DFT results

We ran MACE-MPA-0+D3(BJ) (machine-learned potential) on ordered In₁.₅Al₀.₅O₃ (space group #8) and found that its conventional cell volume is 260.7 Å³ and its number of atoms in the cell is 20.

When Li₄PdPt₃H₄ (space group #123) is calculated with vdW-DF-cx, the conventional cell volume is 116.4 Å³ and the number of atoms in the cell is 12.

We ran r2SCAN on Pb₄S₃Te (space group #69) and found that its conventional cell volume is 1835 Å³ and its number of formula units Z is 8.

We ran rSCAN on ScInAl₂N₄ (space group #156) and found that its conventional cell volume is 101.1 Å³ and its number of formula units Z is 1.